formula	space group	functional	remark	result
melt-quenched amorphous germanium-tellurium-selenium (15 at.% Ge, 46 at.% Te and 39 at.% Se)	-	r2SCAN with HSE06's shift	a learned potential made the glass; this method failed a lab check: Tauc gap, between like materials	calculated Tauc gap energy E_T 0.896 eV
Mg4Ta2O9	P-3	SCAN	-	calculated minimum direct energy gap 0.900 eV
MgIn2Ga6	P6/mmm	DFT-r2SCAN	-	occupation n_5s per In atom 1.3; centre of gravity of the occupied In 5s states with respect to the Fermi energy -4.01 eV; occupation n_5p per In atom 1.4; centre of gravity of the occupied In 5p states with respect to the Fermi energy -4.10 eV; occupation n_4s per Ga atom 1.1; centre of gravity of the occupied Ga 4s states with respect to the Fermi energy -6.55 eV
Ge2O3	R-3	r2SCAN+rVV10	-	a-axis lattice constant 4.837 Å; mass per unit volume 4.856 g/cm³; mean nearest-neighbour distance 1.901 Å
Zr4CoAu	P4/mmm	DFT-r2SCAN	-	orbital-resolved DOS at E_F for Zr 4d (eV⁻¹ per Zr atom) 0.47; orbital-resolved DOS at E_F for Co 3d (eV⁻¹ per Co atom) 0.29; orbital-resolved DOS at E_F for Au 5d (eV⁻¹ per Au atom) 0.046
BaTeS2	Imm2	r2SCAN+rVV10	has imaginary modes	lowest phonon frequency ω_min (imaginary shown as negative) -14 1/cm; highest lattice vibrational frequency 358 1/cm; maximum ω_LO(Γ) 358 1/cm
ordered Li2Hf0.75Ti0.25N2	P-1	DFT-r2SCAN	-	mass per unit volume 6.45 g/cm³; formation energy ΔE_cp relative to the most competing phases 13 meV per atom; cohesive energy E_c 5.05 eV per atom
C14H18N4O2S2Si	C2	r2SCAN+rVV10	-	hole effective mass at 2° from the c axis 1.6 m_0; m_h at 2° to the (100) plane normal 17 m_0; effective hole mass parallel to b 27 m_0